crystal; symmetry; functional; remark; result
orthorhombic lithium metagermanate; Cmc2_1; hybrid DFT (HSE06); -; total spin moment 0.00 μB per formula unit
Y2FeGa6; Fm-3m; WC; -; magnetic moment per formula unit 1.75 μB
trigonal PtTiTe3S; P3m1; rVV10; -; magnetic moment per formula unit 0.22 μB
Cs2MoBr6; Fm-3m; AM05; -; net moment per formula unit 2.00 μB
tetragonal SmCuGa3; I-4m2; DFT-PBE; another spin order may be lower; net moment per formula unit 5.80 μB
WNiP2; P63/mmc; DFT (r2SCAN); -; total spin moment 0.00 μB/formula unit
LuBiSe3; P21/m; r2SCAN+rVV10; -; magnetic moment 0.00 μB per formula unit
orthorhombic Cs2Fe2O3Se; Pnc2; DFT (r2SCAN); -; magnetic moment 0.00 μB per formula unit